DFT results

crystal & symmetry & system & theory & remark & result \\
\hline
Ba2BiMnO6 & Fm-3m & - & r2SCAN+U & - & calculated energy gap including spin-orbit interaction 0.00 eV \\
NdNi2Sb2 & P4/nmm & - & r2SCAN meta-GGA & - & mass density 8.49 g/cc \\
HfPdPtSc & F-43m & - & r2SCAN meta-GGA & - & density of states at the Fermi energy including spin-orbit interaction 0.73 per eV per atom \\
GaLaNiPRh & P4/nmm & - & r2SCAN meta-GGA & - & resistivity × MFP, worst axis 13.2 ×10⁻¹⁶ Ω m² \\
Sc4SbTe4 & C2/m & -2% uniaxial strain along [001] & r2SCAN meta-GGA & - & longest Te–neighbour distance in the first coordination sphere 2.962 angstrom; strain averaged over the two transverse directions 0.523 % \\
monoclinic zinc diarsenide & - & - & phonons at Γ and the response to a field (r2SCAN) & - & static relative permittivity supplied to AMSET 12.8; effective polar optical phonon energy ħω_po 22 meV \\
BaF6Mg2 & P4/mmm & (100) slab, outermost layer BaF2, subsurface Mg2F4, from the bulk band edges & r2SCAN meta-GGA & - & surface ionization potential 7.3 eV \\
Au2CoSnS4 & I-42m & - & DFT (PBEsol) & - & formation energy from the elements -0.1 eV/atom \\
HfMg2O4 & C2/m & p-type transport & HSE06+SOC & - & peak relaxation-time-normalized power factor at 300 K 8.9 ×10¹⁰ W/(m K² s); peak relaxation-time-normalized power factor at 600 K 34 ×10¹⁰ W/(m K² s); peak relaxation-time-normalized power factor at 900 K 55 ×10¹⁰ W/(m K² s) \\
Ba2P3Si & Cmce & - & r2SCAN+rVV10 & - & resistivity × MFP, worst axis 184 ×10⁻¹⁶ Ω m² \\
simple cubic antimony & - & - & r2SCAN+rVV10 & - & mean Sb Bader volume 29.0 Å³ \\
SnSO4 & Pnma & electrons & HSE06+SOC & - & Seebeck coefficient α for a doping density of 1e+18/cm³ at 300 K -552 μV/K; Seebeck coefficient α for a doping density of 1e+19/cm³ at 300 K -355 μV/K; Seebeck coefficient α for a doping density of 1e+20/cm³ at 300 K -170 μV/K; Seebeck coefficient α for a doping density of 1e+21/cm³ at 300 K -61 μV/K \\
C40 tantalum disilicide & P6_222 & Ti as a dilute alloying solute & r2SCAN meta-GGA & it replaces Ta; with a chemical potential of -1.38 eV for the replaced atom & impurity solution energy relative to its pure element -1.72 eV \\
Al7Au & Fm-3m & - & r2SCAN meta-GGA & - & avg. Bader charge (Au) -2.36 e; avg. Bader charge (Al) 0.34 e \\
NiV2Ge2 & C2/m & - & r2SCAN meta-GGA & - & mean first-shell distance ⟨R⟩ for the V site 2.675 angstrom \\
AgNa5P2 & P6_3/mmc & - & r2SCAN+SOC & - & spin-splitting energy ΔE (VB) 0.00 meV; k-linear spin-splitting coefficient of the valence band 0.00 eV Å; spin-orbit-induced spin splitting in the conduction band 0.00 meV; spin-splitting coefficient α_CB 0.00 eV Å \\
Ge2MgO6Sr & C2/c & - & r2SCAN meta-GGA & - & avg. Bader charge (Sr) 1.64 e; avg. Bader charge (Mg) 1.75 e; avg. Bader charge (Ge) 2.50 e; avg. Bader charge (O) -1.40 e \\
C11H10N2 & P-1 & - & r2SCAN+rVV10 & - & avg. Bader charge (C) 0.19 e; avg. Bader charge (H) 0.07 e; avg. Bader charge (N) -1.35 e \\
Al3CoCu2 & P4/mmm & - & PBEsol+SOC & - & net magnetic moment μ 0.1 μB/atom \\
tetragonal Pd4S(100)/B3 BeTe(110) interface & - & - & r2SCAN+rVV10 & - & shortest film–substrate distance 2.21 angstrom; dipole-induced potential shift at the interface 0.38 eV \\
Ba2PdPt3 & R-3m & - & r2SCAN meta-GGA & metallic, and in good metals electrons carry most of the heat & B/G 2.80; longitudinal acoustic velocity 3.54 km/s; transverse speed of sound 1.74 km/s; average acoustic velocity 1.96 km/s; Debye temperature T_D 210 K; minimum lattice thermal conductivity 0.51 W m⁻¹ K⁻¹ \\
BiCu2Se3 & C2/m & - & r2SCAN+rVV10 & - & Fermi-level DOS projected onto Bi 6s orbitals (per eV per Bi atom) 0.062; Fermi-level DOS projected onto Bi 6p orbitals (per eV per Bi atom) 0.095; Fermi-level DOS projected onto Cu 3d orbitals (per eV per Cu atom) 0.64; Fermi-level DOS projected onto Se 4p orbitals (per eV per Se atom) 0.83 \\
wurtzite-stannite copper cadmium germanium selenide & - & at 300 K & r2SCAN meta-GGA & - & third-order force as a percentage of the second-order force for classical thermal displacements 23; four-phonon percentage of the total scattering rate of heat-carrying phonons 16; wave-like tunneling share of κ_L in percent 3 \\
delafossite silver indium oxide & R-3m & chlorine dopant on an oxygen site (Cl(O)), in equilibrium with the phases into which the crystal would decompose & r2SCAN with HSE06 band edges & further charges may be stable & ΔE_f(q = +1) with the Fermi energy at the VBM 1.34 eV; ΔE_f(q = 0) with the Fermi energy at the VBM 2.90 eV \\